Simulation summary

We ran r²SCAN+rVV10 on CoSn-type PtTl and found that its unit cell volume (6 atoms) is 129.0 Å³.

When ordered In0.5Ga0.5Sb (Cm) is calculated with PBE, the unit cell volume (16 atoms) is 532.4 Å³.

We ran PBE on MnP-type iron monophosphide and found that its unit cell volume (8 atoms) is 90.77 Å³.

We ran PBEsol on Ti4InC2P (P-6m2) and found that its unit cell volume is 107.8 Å³ and its number of formula units Z is 1.

We ran r²SCAN+U on PbFe2TeO6 (Cmc21) and found that its unit cell volume (Z = 4) is 536.0 Å³ and its volume per atom is 13.40 Å³.

We ran r²SCAN on Y6RuPd5 (Cmmm) and found that its unit cell volume (Z = 2) is 505.7 Å³.

We ran SevenNet-l3i5 (machine-learned potential) on FeTeS (Pmn2_1) and found that its unit cell volume (6 atoms) is 101.8 Å³ and its volume per atom is 16.97 Å³.

We ran PET-OMat-S (machine-learned potential) on UAsSe (P4/nmm) and found that its unit cell volume is 132.3 Å³, its number of formula units Z is 2 and its volume per atom is 22.04 Å³.

We ran r²SCAN on Ti2Ru3Ga (P4/mmm) and found that its unit cell volume is 84.55 Å³ and its number of formula units Z is 1.

When Y3Co4Ge4 (Immm) is calculated with r²SCAN, the unit cell volume is 376.0 Å³ and the number of formula units Z is 2.

When ordered Zr0.5Ti0.5N (Pmmn) is calculated with PBE, the unit cell volume (8 atoms) is 87.49 Å³ and the volume per atom is 10.94 Å³.

We ran PBEsol on Mn2IrCo2PdAl2 (Pmmm) and found that its unit cell volume (8 atoms) is 100.9 Å³.